Computed values

1. Ca₃Pd₂Zn₄ (C2/m, monoclinic): DFT-r2SCAN average Bader volume of Ca 14.4 Å³, average Bader volume of Pd 27.7 Å³, average Bader volume of Zn 22.3 Å³
2. C14H13BClF2N3O (P-1): r2SCAN+rVV10 average Bader volume of C 9.4 Å³, average Bader volume of H 6.1 Å³, average Bader volume of B 1.1 Å³, average Bader volume of O 15.0 Å³, average Bader volume of N 13.0 Å³, average Bader volume of Cl 28.4 Å³